formula, space group, case, method, remark, result
cubic Ba2BiTaO6, Fm-3m, holes, HSE06 + SOC, -, absolute Seebeck coefficient S(T = 900 K) at doping level N = 1e+18 cm⁻³ 634 uV/K; absolute Seebeck coefficient S(T = 900 K) at doping level N = 1e+19 cm⁻³ 436 uV/K; absolute Seebeck coefficient S(T = 900 K) at doping level N = 1e+20 cm⁻³ 246 uV/K; absolute Seebeck coefficient S(T = 900 K) at doping level N = 1e+21 cm⁻³ 101 uV/K
orthorhombic CsAuTe, "Pmma, No. 51", hole transport, HSE06 + SOC, -, absolute Seebeck coefficient S(T = 900 K) at doping level N = 1e+18 cm⁻³ 635 uV/K; absolute Seebeck coefficient S(T = 900 K) at doping level N = 1e+19 cm⁻³ 438 uV/K; absolute Seebeck coefficient S(T = 900 K) at doping level N = 1e+20 cm⁻³ 247 uV/K; absolute Seebeck coefficient S(T = 900 K) at doping level N = 1e+21 cm⁻³ 93 uV/K
Zn2SnGeN4, Pmn21, electrons, r2SCAN + SOC, -, absolute Seebeck coefficient S(T = 900 K) at doping level N = 1e+18 cm⁻³ -390 uV/K; absolute Seebeck coefficient S(T = 900 K) at doping level N = 1e+19 cm⁻³ -204 uV/K; absolute Seebeck coefficient S(T = 900 K) at doping level N = 1e+20 cm⁻³ -74 uV/K
tetragonal CaAg2SnS4, "I-42m, No. 121", hole transport, r2SCAN + SOC, -, absolute Seebeck coefficient S(T = 900 K) at doping level N = 1e+18 cm⁻³ 800 uV/K; absolute Seebeck coefficient S(T = 900 K) at doping level N = 1e+19 cm⁻³ 604 uV/K; absolute Seebeck coefficient S(T = 900 K) at doping level N = 1e+20 cm⁻³ 407 uV/K; absolute Seebeck coefficient S(T = 900 K) at doping level N = 1e+21 cm⁻³ 220 uV/K
tetragonal SrCrO4, "I4_1/a, No. 88", hole transport, r2SCAN + SOC, -, absolute Seebeck coefficient S(T = 900 K) at doping level N = 1e+18 cm⁻³ 864 uV/K; absolute Seebeck coefficient S(T = 900 K) at doping level N = 1e+19 cm⁻³ 666 uV/K; absolute Seebeck coefficient S(T = 900 K) at doping level N = 1e+20 cm⁻³ 468 uV/K; absolute Seebeck coefficient S(T = 900 K) at doping level N = 1e+21 cm⁻³ 271 uV/K
α-NaVO3, -, hole transport, HSE06 + SOC, "The holes are so heavy that they may hop rather than move in bands, which the calculation assumes", absolute Seebeck coefficient S(T = 900 K) at doping level N = 1e+18 cm⁻³ 868 uV/K; absolute Seebeck coefficient S(T = 900 K) at doping level N = 1e+19 cm⁻³ 669 uV/K; absolute Seebeck coefficient S(T = 900 K) at doping level N = 1e+20 cm⁻³ 471 uV/K; absolute Seebeck coefficient S(T = 900 K) at doping level N = 1e+21 cm⁻³ 274 uV/K
monoclinic La2AuP2O, "C2/m, No. 12", n-type conduction, r2SCAN + SOC, "The undoped crystal's own electrons and holes change the coefficient by 10 μV/K or more up to 10¹⁹ per cm³ at 300 K, up to 10²⁰ at 600 K and up to 10²⁰ at 900 K, and the second set's often at heavier doping and lower temperature too. Those values hang on the gap, and on giving electrons and holes the same relaxation time. r2SCAN usually makes a gap too narrow. HSE06 gives these bands a gap of 0.18 eV", absolute Seebeck coefficient S(T = 900 K) at doping level N = 1e+18 cm⁻³ -17 uV/K; absolute Seebeck coefficient S(T = 900 K) at doping level N = 1e+19 cm⁻³ -23 uV/K; absolute Seebeck coefficient S(T = 900 K) at doping level N = 1e+20 cm⁻³ -77 uV/K; absolute Seebeck coefficient S(T = 900 K) at doping level N = 1e+21 cm⁻³ -89 uV/K
cubic In7AlSb8, "F-43m, No. 216", n-type conduction, r2SCAN + SOC, "The undoped crystal's own electrons and holes change the coefficient by 10 μV/K or more up to 10¹⁸ per cm³ at 600 K and up to 10¹⁸ at 900 K, and the second set's often at heavier doping and lower temperature too. Those values hang on the gap, and on giving electrons and holes the same relaxation time. r2SCAN usually makes a gap too narrow. HSE06 gives these bands a gap of 0.38 eV", absolute Seebeck coefficient S(T = 900 K) at doping level N = 1e+18 cm⁻³ -113 uV/K; absolute Seebeck coefficient S(T = 900 K) at doping level N = 1e+19 cm⁻³ -156 uV/K
orthorhombic SrAg2SiSe4, "I222, No. 23", hole transport, r2SCAN + SOC, "The undoped crystal's own electrons and holes change the coefficient by 10 μV/K or more up to 10¹⁸ per cm³ at 900 K, and the second set's often at heavier doping and lower temperature too. Those values hang on the gap, and on giving electrons and holes the same relaxation time. r2SCAN usually makes a gap too narrow. HSE06 gives these bands a gap of 0.97 eV", absolute Seebeck coefficient S(T = 900 K) at doping level N = 1e+18 cm⁻³ 183 uV/K; absolute Seebeck coefficient S(T = 900 K) at doping level N = 1e+19 cm⁻³ 308 uV/K; absolute Seebeck coefficient S(T = 900 K) at doping level N = 1e+20 cm⁻³ 140 uV/K
monoclinic SrTiO3, "P2_1/m, No. 11", n-type conduction, r2SCAN + SOC, "The electrons are so heavy that they may hop rather than move in bands, which the calculation assumes", absolute Seebeck coefficient S(T = 900 K) at doping level N = 1e+18 cm⁻³ -867 uV/K; absolute Seebeck coefficient S(T = 900 K) at doping level N = 1e+19 cm⁻³ -668 uV/K; absolute Seebeck coefficient S(T = 900 K) at doping level N = 1e+20 cm⁻³ -470 uV/K; absolute Seebeck coefficient S(T = 900 K) at doping level N = 1e+21 cm⁻³ -274 uV/K
CdBeS2, Pmc21, holes, HSE06 + SOC, -, absolute Seebeck coefficient S(T = 900 K) at doping level N = 1e+18 cm⁻³ 659 uV/K; absolute Seebeck coefficient S(T = 900 K) at doping level N = 1e+19 cm⁻³ 462 uV/K; absolute Seebeck coefficient S(T = 900 K) at doping level N = 1e+20 cm⁻³ 270 uV/K; absolute Seebeck coefficient S(T = 900 K) at doping level N = 1e+21 cm⁻³ 124 uV/K
Cu2HgSnS4, Pmn21, electrons, HSE06 + SOC, -, absolute Seebeck coefficient S(T = 900 K) at doping level N = 1e+18 cm⁻³ -353 uV/K; absolute Seebeck coefficient S(T = 900 K) at doping level N = 1e+19 cm⁻³ -194 uV/K; absolute Seebeck coefficient S(T = 900 K) at doping level N = 1e+20 cm⁻³ -73 uV/K
monoclinic ScSe2, "C2/m, No. 12", hole transport, r2SCAN + SOC, "The undoped crystal's own electrons and holes change the coefficient by 10 μV/K or more up to 10¹⁹ per cm³ at 600 K and up to 10¹⁹ at 900 K, and the second set's often at heavier doping and lower temperature too. Those values hang on the gap, and on giving electrons and holes the same relaxation time. r2SCAN usually makes a gap too narrow. HSE06 gives these bands a gap of 0.87 eV", absolute Seebeck coefficient S(T = 900 K) at doping level N = 1e+18 cm⁻³ 17 uV/K; absolute Seebeck coefficient S(T = 900 K) at doping level N = 1e+19 cm⁻³ 160 uV/K; absolute Seebeck coefficient S(T = 900 K) at doping level N = 1e+20 cm⁻³ 229 uV/K; absolute Seebeck coefficient S(T = 900 K) at doping level N = 1e+21 cm⁻³ 112 uV/K
monoclinic Ba2Cd2As3, "C2/m, No. 12", n-type conduction, r2SCAN + SOC, "The undoped crystal's own electrons and holes change the coefficient by 10 μV/K or more up to 10¹⁹ per cm³ at 600 K and up to 10¹⁹ at 900 K, and the second set's often at heavier doping and lower temperature too. Those values hang on the gap, and on giving electrons and holes the same relaxation time. r2SCAN usually makes a gap too narrow. HSE06 gives these bands a gap of 0.65 eV", absolute Seebeck coefficient S(T = 900 K) at doping level N = 1e+18 cm⁻³ -40 uV/K; absolute Seebeck coefficient S(T = 900 K) at doping level N = 1e+19 cm⁻³ -150 uV/K; absolute Seebeck coefficient S(T = 900 K) at doping level N = 1e+20 cm⁻³ -170 uV/K; absolute Seebeck coefficient S(T = 900 K) at doping level N = 1e+21 cm⁻³ -39 uV/K
tetragonal KH4F5, "I4_1/a, No. 88", n-type conduction, HSE06 + SOC, -, absolute Seebeck coefficient S(T = 900 K) at doping level N = 1e+18 cm⁻³ -577 uV/K; absolute Seebeck coefficient S(T = 900 K) at doping level N = 1e+19 cm⁻³ -380 uV/K; absolute Seebeck coefficient S(T = 900 K) at doping level N = 1e+20 cm⁻³ -191 uV/K
NaAsF6, Fm-3m, electrons, r2SCAN + SOC, -, absolute Seebeck coefficient S(T = 900 K) at doping level N = 1e+18 cm⁻³ -621 uV/K; absolute Seebeck coefficient S(T = 900 K) at doping level N = 1e+19 cm⁻³ -423 uV/K; absolute Seebeck coefficient S(T = 900 K) at doping level N = 1e+20 cm⁻³ -232 uV/K; absolute Seebeck coefficient S(T = 900 K) at doping level N = 1e+21 cm⁻³ -78 uV/K
La2AlN3, C2/c, electrons, r2SCAN + SOC, -, absolute Seebeck coefficient S(T = 900 K) at doping level N = 1e+18 cm⁻³ -714 uV/K; absolute Seebeck coefficient S(T = 900 K) at doping level N = 1e+19 cm⁻³ -516 uV/K; absolute Seebeck coefficient S(T = 900 K) at doping level N = 1e+20 cm⁻³ -320 uV/K; absolute Seebeck coefficient S(T = 900 K) at doping level N = 1e+21 cm⁻³ -137 uV/K
monoclinic La2ZnPdO6, "P2_1/c, No. 14", hole transport, r2SCAN + SOC, -, absolute Seebeck coefficient S(T = 900 K) at doping level N = 1e+18 cm⁻³ 811 uV/K; absolute Seebeck coefficient S(T = 900 K) at doping level N = 1e+19 cm⁻³ 618 uV/K; absolute Seebeck coefficient S(T = 900 K) at doping level N = 1e+20 cm⁻³ 420 uV/K; absolute Seebeck coefficient S(T = 900 K) at doping level N = 1e+21 cm⁻³ 225 uV/K
monoclinic RuPS, "P2_1/c, No. 14", n-type conduction, r2SCAN + SOC, "The undoped crystal's own electrons and holes change the coefficient by 10 μV/K or more up to 10¹⁸ per cm³ at 600 K and up to 10¹⁹ at 900 K, and the second set's often at heavier doping and lower temperature too. Those values, of which some even have their sign reversed, hang on the gap, and on giving electrons and holes the same relaxation time. r2SCAN usually makes a gap too narrow. HSE06 gives these bands a gap of 1.23 eV", absolute Seebeck coefficient S(T = 900 K) at doping level N = 1e+18 cm⁻³ 37 uV/K; absolute Seebeck coefficient S(T = 900 K) at doping level N = 1e+19 cm⁻³ -296 uV/K; absolute Seebeck coefficient S(T = 900 K) at doping level N = 1e+20 cm⁻³ -358 uV/K; absolute Seebeck coefficient S(T = 900 K) at doping level N = 1e+21 cm⁻³ -177 uV/K
alpha-HgI2, P42/nmc, holes, HSE06 + SOC, -, absolute Seebeck coefficient S(T = 900 K) at doping level N = 1e+18 cm⁻³ 644 uV/K; absolute Seebeck coefficient S(T = 900 K) at doping level N = 1e+19 cm⁻³ 447 uV/K; absolute Seebeck coefficient S(T = 900 K) at doping level N = 1e+20 cm⁻³ 263 uV/K; absolute Seebeck coefficient S(T = 900 K) at doping level N = 1e+21 cm⁻³ 126 uV/K
TaPtAl, F-43m, electrons, HSE06 + SOC, -, absolute Seebeck coefficient S(T = 900 K) at doping level N = 1e+18 cm⁻³ -560 uV/K; absolute Seebeck coefficient S(T = 900 K) at doping level N = 1e+19 cm⁻³ -383 uV/K; absolute Seebeck coefficient S(T = 900 K) at doping level N = 1e+20 cm⁻³ -198 uV/K; absolute Seebeck coefficient S(T = 900 K) at doping level N = 1e+21 cm⁻³ -80 uV/K
hexagonal Sr3GaN3, "P6_3/m, No. 176", n-type conduction, r2SCAN + SOC, "The undoped crystal's own electrons and holes change the coefficient by 10 μV/K or more up to 10¹⁸ per cm³ at 900 K, and the second set's often at heavier doping and lower temperature too. Those values hang on the gap, and on giving electrons and holes the same relaxation time. r2SCAN usually makes a gap too narrow. HSE06 gives these bands a gap of 1.43 eV", absolute Seebeck coefficient S(T = 900 K) at doping level N = 1e+18 cm⁻³ -414 uV/K; absolute Seebeck coefficient S(T = 900 K) at doping level N = 1e+19 cm⁻³ -268 uV/K; absolute Seebeck coefficient S(T = 900 K) at doping level N = 1e+20 cm⁻³ -108 uV/K
rhombohedral CdIn4As4Se, "R3m, No. 160", n-type conduction, HSE06 + SOC, -, absolute Seebeck coefficient S(T = 900 K) at doping level N = 1e+18 cm⁻³ -198 uV/K; absolute Seebeck coefficient S(T = 900 K) at doping level N = 1e+19 cm⁻³ -107 uV/K
monoclinic Ba3P14, "P2_1/c, No. 14", n-type conduction, r2SCAN + SOC, -, absolute Seebeck coefficient S(T = 900 K) at doping level N = 1e+18 cm⁻³ -734 uV/K; absolute Seebeck coefficient S(T = 900 K) at doping level N = 1e+19 cm⁻³ -535 uV/K; absolute Seebeck coefficient S(T = 900 K) at doping level N = 1e+20 cm⁻³ -338 uV/K; absolute Seebeck coefficient S(T = 900 K) at doping level N = 1e+21 cm⁻³ -148 uV/K